First-principles data

According to DFT-r2SCAN, LiBaP (No. 187) has a conventional cell volume of 76.28 Å³, a number of formula units Z of 1 and a volume per atom of 25.43 Å³.
At the PET-MAD-S 1.6 (machine-learned potential) level, ZnTiH6 (Fm-3m) shows a conventional cell volume (Z = 4) of 357.1 Å³.
According to DFT-HSE06, PbTa2O6 (No. 123) has a conventional cell volume (Z = 1) of 124.1 Å³ and a volume per atom of 13.79 Å³.
At the DFT-PBEsol level, HfTi2AlN (No. 63) shows a conventional cell volume (20 atoms) of 290.1 Å³.
At the r²SCAN+rVV10 level, CaMgTeSe (No. 160) shows a conventional cell volume (hexagonal axes) of 1241 Å³ and a number of atoms in the cell of 48.
According to r²SCAN+D3(BJ)-ATM, Fr2NaGaF6 (No. 225) has a conventional cell volume of 680.3 Å³ and a number of atoms in the cell of 40.
At the Vashishta (force field) level, wurtzite InP (P63mc) shows a conventional cell volume of 103.4 Å³ and a number of atoms in the cell of 4.
At the HSEsol level, Mo2InSn3 (No. 42) shows a conventional cell volume (24 atoms) of 483.5 Å³.
According to rev-vdW-DF2, Pb4SSe2Te (No. 6) has a conventional cell volume of 243.0 Å³ and a number of formula units Z of 1.
At the r²SCAN-L level, LiInTe2 (No. 166) shows a conventional cell volume (hexagonal axes, 12 atoms) of 327.4 Å³ and a volume per atom of 27.28 Å³.
According to DFT (LDA), Li2AgF3 (P-3m1) has a conventional cell volume (6 atoms) of 56.54 Å³.
According to MACE-MPA-0 (machine-learned potential), La4Pb2O (No. 139) has a conventional cell volume (Z = 2) of 424.5 Å³ and a volume per atom of 30.32 Å³.
At the r²SCAN+rVV10 level, CsZnAsO4 (Pna21) shows a conventional cell volume of 497.0 Å³ and a number of formula units Z of 4.
According to DFT-PBE, wurtzite BeS has a conventional cell volume (4 atoms) of 58.07 Å³.
According to SevenNet-0 (machine-learned potential), AgAl2O3Br (No. 8) has a conventional cell volume of 218.6 Å³ and a number of atoms in the cell of 14.
According to MACE-MPA-0 (machine-learned potential), Sr2AgHgBi2 (No. 156) has a conventional cell volume (12 atoms) of 386.1 Å³.
According to PBE+D3(BJ), Cu2BiSbO4 (No. 11) has a conventional cell volume (16 atoms) of 226.5 Å³.
At the r²SCAN+U level, CuFe2O4 (Imma) shows a conventional cell volume of 597.0 Å³ and a number of formula units Z of 8.
According to DFT-HSE06, SnGe5Si4 (No. 82) has a conventional cell volume of 452.2 Å³ and a number of formula units Z of 2.
At the DFT-PBEsol level, Rh2BiAs (No. 31) shows a conventional cell volume of 141.0 Å³ and a number of formula units Z of 2.
According to r²SCAN+U, Ca2Fe7O11 (No. 12) has a conventional cell volume (Z = 2) of 426.8 Å³.
At the PET-MAD-S 1.6 (machine-learned potential) level, ZrTaNb2N4 (No. 25) shows a conventional cell volume of 87.65 Å³ and a number of formula units Z of 1.
At the r²SCAN+rVV10 level, Sr3PbTeSe3 (No. 221) shows a conventional cell volume (8 atoms) of 254.2 Å³ and a volume per atom of 31.78 Å³.
At the PET-OMat-S (machine-learned potential) level, Cu2PbTiO4 (I-4m2) shows a conventional cell volume of 211.8 Å³, a number of atoms in the cell of 16 and a volume per atom of 13.24 Å³.
According to SevenNet-l3i5 (machine-learned potential), InAl2GaP3Sb (No. 1) has a conventional cell volume of 390.1 Å³ and a number of formula units Z of 2.
According to MACE-MPA-0 (machine-learned potential), SrCa2YTe4 (No. 10) has a conventional cell volume of 261.4 Å³ and a number of atoms in the cell of 8.
At the r²SCAN+rVV10 level, KW3O9 (P6/mmm) shows a conventional cell volume (Z = 1) of 178.8 Å³.
At the DFT-r2SCAN level, MgHf4GaC2 (No. 187) shows a conventional cell volume of 137.8 Å³ and a number of atoms in the cell of 8.
At the DFT-r2SCAN level, MgSb2O6 (No. 60) shows a conventional cell volume (36 atoms) of 406.4 Å³.
At the optB88-vdW level, HfIr3 (No. 221) shows a conventional cell volume of 62.62 Å³ and a number of atoms in the cell of 4.
At the DFT (LDA) level, Cs2Zn2AsSb (No. 187) shows a conventional cell volume of 187.5 Å³ and a number of formula units Z of 1.
According to DFT-PBEsol, TaW2N3 (No. 155) has a conventional cell volume (hexagonal axes) of 184.9 Å³ and a number of formula units Z of 3.